Calculated properties

formula, space group, system, functional, remark, result
2H-MoSe2, P63/mmc, Re on Mo's site, r2SCAN+rVV10 with HSE06 band edges, "The perfect crystal gains by a distortion that a defect or a carrier set off in another calculation, so it is probably unstable at 0 K, and these numbers are for the undistorted form", full width at half maximum of the emission band at 300 K for hole capture at charge 0 0.23 eV
monoclinic Al2GaIn2N5, "Cm, no. 8", -, PET-MAD-S 1.6 (machine-learned potential), -, bulk elastic modulus 176 GPa
monoclinic CuNdSe2, "P2_1/c, no. 14", -, r²SCAN, -, heat of formation -1.5 eV/atom
triclinic Hg2As2O7, "P-1, no. 2", -, r²SCAN, -, heat of formation -1.0 eV/atom
MgAl2S4, R-3m, -, rev-vdW-DF2, -, heat of formation -1.3 eV/atom
rhombohedral yttrium oxide chloride, -, -, r2SCAN+rVV10, -, m_e* (∥ ab) 0.86 mₑ
cubic Ta3TiC4, "Pm-3m, no. 221", -, r²SCAN, -, heat of formation -0.8 eV/atom
Sr6Sb2AsBr3, C2/m, -, PBEsol, doubtful, static k value 15